First-principles data

Q: What does DFT (r2SCAN) give for TiIn2Sn in Cmce?
A: The net moment is 0.0 μB/atom.